bcc molybdenum, (001) plane strained biaxially by -1.6% / PET-OMat-S (machine-learned potential) / elastic strain energy: 12.56 meV/atom / average of the two in-plane principal stresses (tension taken as positive): -8.134 GPa
wurtzite indium mononitride, under uniaxial strain of -1% in the [0001] direction / PBE+D4 / elastic strain energy: 0.872 meV/atom / uniaxial stress (tension positive): -1.623 GPa